{"compound": "C36H36N2Si2", "space_group": "P-1, No. 2", "method": "r²SCAN+rVV10", "number of electrons in occupied 2p states per C atom": 2.9, "DOS-weighted average of E − E_VBM over occupied C 2p states [eV]": -5.06}
{"compound": "Au4Ba3Ge2", "space_group": "C2/m, No. 12", "method": "r²SCAN", "number of electrons in occupied 5p states per Ba atom": 6.0, "occupied Ba 5p band center relative to the Fermi level [eV]": -13.63, "number of electrons in occupied 5d states per Au atom": 9.7, "occupied Au 5d band center relative to the Fermi level [eV]": -4.47, "number of electrons in occupied 4s states per Ge atom": 1.7, "occupied Ge 4s band center relative to the Fermi level [eV]": -8.07}
{"compound": "Cs2DyLuS4", "space_group": "P-3m1, No. 164", "method": "r²SCAN+rVV10", "number of electrons in occupied 5p states per Cs atom": 5.9, "DOS-weighted average of E − E_VBM over occupied Cs 5p states [eV]": -8.07, "number of electrons in occupied 5d states per Dy atom": 1.8, "number of electrons in occupied 5d states per Lu atom": 1.8, "number of electrons in occupied 4f states per Lu atom": 14, "DOS-weighted average of E − E_VBM over occupied Lu 4f states [eV]": -3.56}
{"compound": "ordered Cu2Te0.5Se2.5", "space_group": "Pmmn, No. 59", "method": "r²SCAN", "number of electrons in occupied 3d states per Cu atom": 9.6, "occupied Cu 3d band center relative to the Fermi level [eV]": -2.79, "number of electrons in occupied 5s states per Te atom": 1.8, "occupied Te 5s band center relative to the Fermi level [eV]": -11.50, "number of electrons in occupied 5p states per Te atom": 4.5, "occupied Te 5p band center relative to the Fermi level [eV]": -2.99}
{"compound": "BaFeN4Pu2", "space_group": "Cmcm, No. 63", "method": "r²SCAN", "number of electrons in occupied 5p states per Ba atom": 5.9, "occupied Ba 5p band center relative to the Fermi level [eV]": -13.10, "number of electrons in occupied 3d states per Fe atom": 6.1, "occupied Fe 3d band center relative to the Fermi level [eV]": -3.74, "number of electrons in occupied 6d states per Pu atom": 1.7, "occupied Pu 6d band center relative to the Fermi level [eV]": -3.22}
{"compound": "Nb4GeB2As", "space_group": "P-6m2", "method": "r²SCAN", "number of electrons in occupied 4d states per Nb atom": 4.2, "occupied Nb 4d band center relative to the Fermi level [eV]": -2.85, "number of electrons in occupied 4s states per Ge atom": 1.4, "occupied Ge 4s band center relative to the Fermi level [eV]": -8.75, "number of electrons in occupied 4p states per Ge atom": 2.7, "occupied Ge 4p band center relative to the Fermi level [eV]": -2.88}
{"compound": "NbS4Ti", "space_group": "C2/m, No. 12", "method": "r²SCAN+rVV10", "number of electrons in occupied 3d states per Ti atom": 2.7, "occupied Ti 3d band center relative to the Fermi level [eV]": -3.50, "number of electrons in occupied 4d states per Nb atom": 3.9, "number of electrons in occupied 3p states per S atom": 4.5, "occupied S 3p band center relative to the Fermi level [eV]": -3.55}
{"compound": "Y4ZnTe", "space_group": "Pnma", "method": "r²SCAN", "number of electrons in occupied 4d states per Y atom": 2.2, "occupied Y 4d band center relative to the Fermi level [eV]": -1.39, "number of electrons in occupied 3d states per Zn atom": 9.9, "occupied Zn 3d band center relative to the Fermi level [eV]": -7.17, "number of electrons in occupied 5s states per Te atom": 1.6, "occupied Te 5s band center relative to the Fermi level [eV]": -12.46}
{"compound": "AuPd9Ta2", "space_group": "P4/mmm, No. 123", "method": "r²SCAN", "number of electrons in occupied 5d states per Ta atom": 3.6, "occupied Ta 5d band center relative to the Fermi level [eV]": -3.74, "number of electrons in occupied 4d states per Pd atom": 9.2, "occupied Pd 4d band center relative to the Fermi level [eV]": -3.44, "number of electrons in occupied 5d states per Au atom": 9.7, "occupied Au 5d band center relative to the Fermi level [eV]": -3.98}
{"compound": "Ag2GeSnSr", "space_group": "I4mm, No. 107", "method": "r²SCAN", "number of electrons in occupied 4d states per Ag atom": 9.8, "occupied Ag 4d band center relative to the Fermi level [eV]": -5.00, "number of electrons in occupied 5s states per Sn atom": 1.6, "occupied Sn 5s band center relative to the Fermi level [eV]": -7.47, "number of electrons in occupied 5p states per Sn atom": 3.3, "occupied Sn 5p band center relative to the Fermi level [eV]": -2.47}
{"compound": "Ag2Br6Sb", "space_group": "Pnnm, No. 58", "method": "r²SCAN+rVV10", "number of electrons in occupied 4d states per Ag atom": 9.8, "occupied Ag 4d band center relative to the Fermi level [eV]": -2.77, "number of electrons in occupied 5s states per Sb atom": 1.9, "occupied Sb 5s band center relative to the Fermi level [eV]": -8.32, "number of electrons in occupied 5p states per Sb atom": 2.2, "number of electrons in occupied 4p states per Br atom": 5.4}
{"compound": "Ni2Zn3Si", "space_group": "Fd-3m", "method": "r²SCAN", "number of electrons in occupied 3d states per Ni atom": 9.0, "occupied Ni 3d band center relative to the Fermi level [eV]": -2.49, "number of electrons in occupied 3d states per Zn atom": 10, "occupied Zn 3d band center relative to the Fermi level [eV]": -7.70, "number of electrons in occupied 3p states per Si atom": 3.5, "occupied Si 3p band center relative to the Fermi level [eV]": -4.95}
{"compound": "O5PuRb4", "space_group": "I4, No. 79", "method": "r²SCAN+U", "number of electrons in occupied 4p states per Rb atom": 5.9, "DOS-weighted average of E − E_VBM over occupied Rb 4p states [eV]": -10.39, "number of electrons in occupied 6d states per Pu atom": 1.7, "DOS-weighted average of E − E_VBM over occupied Pu 6d states [eV]": -2.94, "number of electrons in occupied 5f states per Pu atom": 4.7, "DOS-weighted average of E − E_VBM over occupied Pu 5f states [eV]": -1.95}
{"compound": "CuPdRbS5", "space_group": "P21/m, No. 11", "method": "r²SCAN", "number of electrons in occupied 4p states per Rb atom": 6.0, "DOS-weighted average of E − E_VBM over occupied Rb 4p states [eV]": -10.66, "number of electrons in occupied 3d states per Cu atom": 9.7, "DOS-weighted average of E − E_VBM over occupied Cu 3d states [eV]": -2.19, "number of electrons in occupied 4d states per Pd atom": 9.1, "DOS-weighted average of E − E_VBM over occupied Pd 4d states [eV]": -2.67}
{"compound": "PrO", "space_group": "Fm-3m", "method": "r²SCAN", "number of electrons in occupied 5d states per Pr atom": 1.8, "occupied Pr 5d band center relative to the Fermi level [eV]": -3.53, "number of electrons in occupied 2p states per O atom": 4.8, "occupied O 2p band center relative to the Fermi level [eV]": -5.77}
{"compound": "C10H32CoN6O16S2", "space_group": "P-1", "method": "r²SCAN+U+rVV10", "number of electrons in occupied 2p states per C atom": 2.5, "DOS-weighted average of E − E_VBM over occupied C 2p states [eV]": -5.53, "number of electrons in occupied 2p states per O atom": 5.0, "DOS-weighted average of E − E_VBM over occupied O 2p states [eV]": -4.06, "number of electrons in occupied 3p states per S atom": 1.2, "DOS-weighted average of E − E_VBM over occupied S 3p states [eV]": -6.76}
{"compound": "CsZrPS5", "space_group": "P-1", "method": "r²SCAN+rVV10", "number of electrons in occupied 5p states per Cs atom": 6.0, "DOS-weighted average of E − E_VBM over occupied Cs 5p states [eV]": -7.22, "number of electrons in occupied 4d states per Zr atom": 2.6, "number of electrons in occupied 3p states per P atom": 2.8, "number of electrons in occupied 3p states per S atom": 4.6, "DOS-weighted average of E − E_VBM over occupied S 3p states [eV]": -1.96}
{"compound": "ordered Zr1.5Ti0.5Zn", "space_group": "P4/mmm, No. 123", "method": "r²SCAN", "number of electrons in occupied 4d states per Zr atom": 3.4, "occupied Zr 4d band center relative to the Fermi level [eV]": -1.43, "number of electrons in occupied 3d states per Ti atom": 2.9, "occupied Ti 3d band center relative to the Fermi level [eV]": -0.96, "number of electrons in occupied 3d states per Zn atom": 9.9, "occupied Zn 3d band center relative to the Fermi level [eV]": -7.16}
{"compound": "Ba2Cu3LaO7", "space_group": "Pmmm, No. 47", "method": "r²SCAN", "number of electrons in occupied 3d states per Cu atom": 9.2, "occupied Cu 3d band center relative to the Fermi level [eV]": -2.71, "number of electrons in occupied 2p states per O atom": 5.1, "occupied O 2p band center relative to the Fermi level [eV]": -2.48}
{"compound": "In3ScY5", "space_group": "P-62m, No. 189", "method": "r²SCAN", "number of electrons in occupied 5p states per In atom": 2.6, "occupied In 5p band center relative to the Fermi level [eV]": -1.65}
{"compound": "Cr4Ga3N3Zr2", "space_group": "C2/c, No. 15", "method": "r²SCAN", "number of electrons in occupied 4d states per Zr atom": 2.8, "occupied Zr 4d band center relative to the Fermi level [eV]": -3.30, "number of electrons in occupied 3d states per Cr atom": 4.8, "occupied Cr 3d band center relative to the Fermi level [eV]": -2.91, "number of electrons in occupied 4s states per Ga atom": 1.0, "occupied Ga 4s band center relative to the Fermi level [eV]": -7.91}
{"compound": "Ni9ScSn2", "space_group": "P4/mmm, No. 123", "method": "r²SCAN", "number of electrons in occupied 3d states per Sc atom": 2.1, "occupied Sc 3d band center relative to the Fermi level [eV]": -2.51, "number of electrons in occupied 3d states per Ni atom": 8.9, "occupied Ni 3d band center relative to the Fermi level [eV]": -1.81, "number of electrons in occupied 5s states per Sn atom": 1.5, "occupied Sn 5s band center relative to the Fermi level [eV]": -8.58}
{"compound": "Ba3BiO9Zr2", "space_group": "P-3m1, No. 164", "method": "r²SCAN", "number of electrons in occupied 5p states per Ba atom": 5.9, "occupied Ba 5p band center relative to the Fermi level [eV]": -12.61, "number of electrons in occupied 6s states per Bi atom": 1.4, "occupied Bi 6s band center relative to the Fermi level [eV]": -9.04, "number of electrons in occupied 6p states per Bi atom": 1.2, "occupied Bi 6p band center relative to the Fermi level [eV]": -5.45}
{"compound": "GeNiZr4", "space_group": "I422, No. 97", "method": "r²SCAN", "number of electrons in occupied 4d states per Zr atom": 3.1, "occupied Zr 4d band center relative to the Fermi level [eV]": -1.50, "number of electrons in occupied 3d states per Ni atom": 8.8, "occupied Ni 3d band center relative to the Fermi level [eV]": -2.19, "number of electrons in occupied 4s states per Ge atom": 1.3, "occupied Ge 4s band center relative to the Fermi level [eV]": -9.07}